DFT results

crystal & symmetry & method & result \\
\hline
orthorhombic Na2 Pt1 Se2 & Cmc2₁ & HSE06+D3 & unit cell volume (Z = 4) 415.4 Å³ \\
tetragonal Au1 Cl2 Li1 & P4/mmm & PBE & cell volume (4 atoms) 75.58 Å³ \\
clinopyroxene MgGeO₃ & C2/c & MACE-MPA-0 (machine-learned potential) & conventional cell volume (40 atoms) 453.7 Å³ \\
monoclinic F6 Fe1 Li1 Y1 & Cc & PBE+U & conventional cell volume 469.1 Å³; number of formula units Z 4 \\
monoclinic Pb2 S1 Sn1 Sr1 Te3 & Pm & PBEsol & conventional cell volume (Z = 1) 257.0 Å³ \\
rhombohedral Ba2 Mn2 O1 P2 & R-3m & r²SCAN & conventional cell volume (hexagonal axes) 468.9 Å³; number of atoms in the cell 21; volume per atom 22.33 Å³ \\
NbPt4Se8Te2 & P3m1 & r2SCAN+D3(BJ) & unit cell volume (Z = 1) 336.5 Å³ \\
tetragonal Ag2 Ba1 Te2 & I4/mmm & r2SCAN-L & cell volume V 295.5 Å³; number of atoms in the cell 10 \\
orthorhombic LaRhO₃ & - & PET-MAD-S 1.6 (machine-learned potential) & volume of the unit cell (20 atoms) 250.9 Å³ \\
W2MoCrC4 & Cm & r²SCAN & unit cell volume 318.5 Å³; number of formula units Z 4 \\
cryolite (Na₃AlF₆) & - & PBE & unit cell volume 246.2 Å³; number of formula units Z 2 \\
Pd4Te3SeCl8 & Cm & MACE-MPA-0+D3(BJ) (machine-learned potential) & unit cell volume 743.9 Å³; number of formula units Z 2 \\
Cs2GeF2Cl4 & I4/mmm & LDA & unit-cell volume 450.9 Å³; number of formula units Z 2 \\
orthorhombic Ca2 H4 Pd1 & Pnma & HSEsol & volume of the unit cell 336.6 Å³; number of atoms in the cell 28 \\
cubic Ni1 Rh1 Sc1 Sn1 & F-43m & r²SCAN & conventional cell volume (Z = 4) 253.3 Å³; volume per atom 15.83 Å³ \\
triclinic As1 Cs4 S3 Ta1 & P-1 & HSE06+D3 & unit cell volume (Z = 2) 650.7 Å³ \\